Task: estimate the r²SCAN+U result for InO6V2 (#5).
Answer: ΔE_hull 57 meV per atom and ρ 5.35 g/cm^3

Q: What does r²SCAN give for Y3Mg2Pd3 (P63/mcm)?
A: The average Bader volume of Y is 18.8 Å3, the average Bader volume of Mg is 7.0 Å3 and the average Bader volume of Pd is 34.7 Å3.